Calculated properties

MoW in Cmmm | DFT (PBEsol) | conventional cell volume: 62.18 Å³ | number of atoms in the cell: 4 | volume per atom: 15.54 Å³
O4TiV in Cmmm | DFT (PBE) | unit cell volume (12 atoms): 124.6 Å³
Al8As7P in R3m | DFT (PBEsol) | conventional cell volume (hexagonal axes): 1081 Å³ | number of formula units Z: 3
orthorhombic CsCu5S3 | DFT (r2SCAN) | unit cell volume: 337.0 Å³ | number of atoms in the cell: 18
CoLaSr in Cmcm | DFT (PBEsol) | volume of the conventional unit cell: 367.4 Å³ | number of atoms in the cell: 12
Ge2Se6SnTi in R3 | r2SCAN+rVV10 | conventional cell volume (hexagonal axes): 757.2 Å³ | number of atoms in the cell: 30 | volume per atom: 25.24 Å³
LaP5Y4 in Immm | DFT (r2SCAN) | volume of the unit cell: 479.1 Å³ | number of atoms in the cell: 20
Mg3MnO4 in Pm-3m | r2SCANh | cell volume V: 77.44 Å³ | number of formula units Z: 1
AlBiSc2Te5 in P21/m | r2SCAN+rVV10 | cell volume V: 1185 Å³ | number of formula units Z: 4 | volume per atom: 32.91 Å³
BaKLaO12SrTi4 in Pmm2 | hybrid DFT (HSE06) | unit cell volume: 242.6 Å³ | number of atoms in the cell: 20
AgCl6Ir in C2 | r2SCAN+rVV10 | cell volume: 377.0 Å³ | number of formula units Z: 2
TiRuCu in I4mm | r2SCAN-L | unit cell volume (6 atoms): 83.76 Å³ | volume per atom: 13.96 Å³
CH3N3O2S in P-1 | r2SCAN+D3(BJ) | volume of the conventional unit cell (20 atoms): 222.1 Å³
PdSi in Pmmn | PET-OMat-S (machine-learned potential) | unit cell volume (Z = 2): 57.75 Å³
AsIn2P in R3m | DFT (PBEsol) | cell volume (hexagonal axes): 642.3 Å³ | number of atoms in the cell: 24 | volume per atom: 26.76 Å³
cubic BaFeO3 in Pm-3m | SCAN+rVV10 | cell volume V: 60.52 Å³ | number of atoms in the cell: 5
Ga2SSe2TeTl2 in Fmm2 | DFT (PBE) | volume of the unit cell: 914.3 Å³ | number of formula units Z: 4
tetragonal BaO2 | DFT (r2SCAN) | cell volume (6 atoms): 99.56 Å³ | volume per atom: 16.59 Å³
FLi7N2 in R-3m | DFT (r2SCAN) | conventional cell volume (hexagonal axes): 513.0 Å³ | number of atoms in the cell: 60
Al2CFeNb3 in Fd-3m | DFT (PBE) | unit cell volume (112 atoms): 1581 Å³
Ga2PSb in Pmn21 | PET-OMAD-S (machine-learned potential) | cell volume V: 191.1 Å³ | number of atoms in the cell: 8
Sc2Co3Al in R32 | DFT (r2SCAN) | cell volume V (hexagonal axes, Z = 18): 1577 Å³
As3PdZr2 in P-4m2 | DFT (PBEsol) | conventional cell volume (Z = 1): 109.9 Å³
SiTi2 in I4/mcm | DFT (PBEsol) | volume of the conventional unit cell: 181.6 Å³ | number of atoms in the cell: 12 | volume per atom: 15.13 Å³
S5TeW3 in C2/m | DFT (r2SCAN) | unit cell volume: 1489 Å³ | number of formula units Z: 8
BaO6PbTi2 in P4mm | DFT (r2SCAN) | cell volume V (10 atoms): 130.1 Å³
AgAu3O6 in I41/a | r2SCAN+rVV10 | cell volume V (80 atoms): 1041 Å³
TlSbO2 in C2/c | DFT (r2SCAN) | unit-cell volume: 340.3 Å³ | number of formula units Z: 4
GdNaS2 in R-3m | r2SCAN+rVV10 | conventional cell volume (hexagonal axes, Z = 3): 273.6 Å³
Li3NaO4 in Cm | DFT (PBEsol) | volume of the conventional unit cell: 163.1 Å³ | number of formula units Z: 2
BaIn11 in I41/amd | DFT (r2SCAN) | cell volume: 1372 Å³ | number of formula units Z: 4 | volume per atom: 28.59 Å³
HfPtS4 in P1 | rev-vdW-DF2 | cell volume (Z = 4): 493.4 Å³ | volume per atom: 20.56 Å³